DFT results

We ran DFT (PBEsol) on Al7PAs6 (R3) and found that its cell volume (hexagonal axes) is 944.0 Å³ and its number of atoms in the cell is 42. When intermetallic Fe3Sn (P63/mmc) is calculated with HSEsol (remark: doubtful), the volume of the conventional unit cell is 113.4 Å³ and the number of formula units Z is 2. We ran r²SCAN+D3(BJ)-ATM on barium scandium silver oxide (Ba2ScAgO4) (P4/mmm) and found that its cell volume is 141.6 Å³ and its number of atoms in the cell is 8. We ran r2SCAN meta-GGA on YCo2B2 (C2/c) and found that its unit cell volume (Z = 4) is 235.4 Å³. When intermetallic TaW4Al6 (Amm2) is calculated with r2SCAN meta-GGA, the unit cell volume is 337.6 Å³ and the number of atoms in the cell is 22. We ran rev-vdW-DF2 on Y2PI2 (R-3m) and found that its unit-cell volume (hexagonal axes, Z = 3) is 452.9 Å³. When CaPd5C3 (P-1) is calculated with r2SCAN meta-GGA, the unit cell volume is 997.9 Å³ and the number of atoms in the cell is 72. We ran r2SCAN meta-GGA on MgGeCSe (Pmm2) and found that its unit cell volume is 72.25 Å³ and its number of formula units Z is 1. When ε-cobalt monosilicide is calculated with SevenNet-0 (machine-learned potential), the volume of the conventional unit cell is 87.16 Å³ and the number of formula units Z is 4. We ran DFT-LDA on silver aluminum telluride (AgAlTe2) (P3m1) and found that its unit-cell volume (4 atoms) is 118.7 Å³. We ran r²SCAN+rVV10 on chalcostibite-type copper antimony diselenide and found that its cell volume (Z = 4) is 374.1 Å³ and its volume per atom is 23.38 Å³. We ran r2SCAN meta-GGA on Ni2Po2Br (R-3m) and found that its unit cell volume (hexagonal axes) is 347.4 Å³ and its number of formula units Z is 3.